Formula, Space group, Functional, Structural energy difference relative to the Fm-3m form [meV per atom]
Ba2AuP, R-3m, RPA@r2SCAN, 12.51